| Compound | Space group | System | Functional | Remark | Result | measured |
|---|---|---|---|---|---|---|
| Ca$_{6}$PtRh$_{2}$ | Immm | - | DFT (r2SCAN) | - | g(E$_{F}$) 0.56 per eV per atom | - |
| PbTi$_{0.25}$Hf$_{0.75}$O$_{3}$/Sr$_{0.5}$Ba$_{0.5}$TiO$_{3}$ heterojunction (substrate: PbZr$_{0.5}$Ti$_{0.5}$O$_{3}$(001)) | - | - | a dielectric-dependent hybrid with spin–orbit coupling | - | valence band step from Sr0.5Ba0.5TiO3 to PbTi0.25Hf0.75O3 0.549 eV; calculated bandgap of PbTi0.25Hf0.75O3 3.13 eV; calculated bandgap of Sr0.5Ba0.5TiO3 3.16 eV | - |
| Ca2PdO3 | Immm | - | DFT (r2SCAN) | - | crystal density 4.95 g/cm3; energy relative to the most stable decomposition products 59 meV atom⁻¹; energy of cohesion 5.13 eV per atom | - |
| F$_{3}$O$_{4}$PSn$_{3}$ | R3 | - | DFT (r2SCAN) | - | largest component of the Pockels tensor 6.48 pm/V; largest EO figure of merit n³r 40.2 pm/V; maximum electro-optic figure of merit n³r/ε (ε along the field) 2.17 pm/V | - |
| Fe$_{2}$GeNi$_{3}$ | P$\bar{3}$m1 | - | DFT-PBEsol | - | V/N 11.3 Å³/atom | - |
| V3MnPd12 | P4/mmm | - | DFT (r2SCAN) | - | magnetization M 0.09 μB per atom | - |
| SrV10O15 | Cmce | - | r2SCAN+U | - | 11 component of the elastic stiffness tensor in Voigt notation 278 GPa; 12 component of the elastic stiffness tensor in Voigt notation 114 GPa; 13 component of the elastic stiffness tensor in Voigt notation 128 GPa; 22 component of the elastic stiffness tensor in Voigt notation 259 GPa; 23 component of the elastic stiffness tensor in Voigt notation 130 GPa; 33 component of the elastic stiffness tensor in Voigt notation 269 GPa | - |
| RhYZn | P$\bar{6}$2m | - | DFT (r2SCAN) | - | CIE 1976 lightness 80; CIE a* -1; color parameter b* -2; chroma in the CIE L*a*b* colour space 2 | - |
| BaFeHO$_{5}$P | P2$_{1}$2$_{1}$2$_{1}$ | - | r2SCAN+U | - | electron effective mass m$_{n}$* (density of states) 12 m0; effective density of states for electrons at T = 300 K 1.1e+21 per cm³; E(next same-spin CB) − E(lowest CB) 0.00 eV; hole effective mass 21 m0; hole density-of-states effective mass 18 m0; effective DOS N$_{v}$ (T = 300 K) 1.9e+21 per cm³ | - |
| C$_{9}$H$_{5}$N$_{3}$ | P2$_{1}$/c | P incorporated on the N sublattice (PN), Wyckoff position 4e at (0.38, 0.04, 0.66), chemical potentials fixed by the host's decomposition products | r2SCAN+rVV10 with HSE06 band edges | - | defect formation energy at the valence band maximum (q = 0) 2.04 eV | - |
| ThSi | Pnma | - | DFT (r2SCAN) | - | calculated band gap including spin-orbit coupling 0.00 eV | - |
| Br$_{2}$EuNiO$_{2}$Sr | I4mm | - | hybrid DFT (HSE06) | - | calculated E$_{g}$ (direct) 1.58 eV | - |
| CaLiNp$_{2}$O$_{8}$ | Cm | - | r2SCAN+U | - | magnetisation μ$_{0M}$ 0.071 T | - |
| UB2 | P6/mmm | - | DFT (r2SCAN) | - | crystal density 12.90 g/cm3; energy relative to the most stable decomposition products -128 meV atom⁻¹; energy of cohesion 6.55 eV per atom; DOS(E$_{F}$) 0.66 per eV per atom | density = 12.7 g/cm³ (298 K), cohesive energy = 430.3 kcal/mol (derived from formation enthalpy at 298 K) |
| amorphous Zr$_{0.57}$Hf$_{0.16}$Y$_{0.16}$Ti$_{0.11}$O$_{1.92}$ | - | - | DFT (r2SCAN) | a learned potential made the glass | DC dielectric constant 24.079 | - |
| GaN/Ga$_{0.625}$In$_{0.375}$N heterojunction (substrate: In$_{0.25}$Ga$_{0.75}$N(0001)) | - | - | HSE06 with spin–orbit coupling | this method failed a lab check: barrier for holes | valence band step from Ga0.625In0.375N to GaN -0.190 eV | - |